Calculated properties

Q: What does r2SCAN give for tetragonal Sn<sub>5</sub>GeSi<sub>2</sub> in #82?
A: The conventional cell volume is 471.7 Å³, the number of formula units Z is 2 and the volume per atom is 29.48 Å³.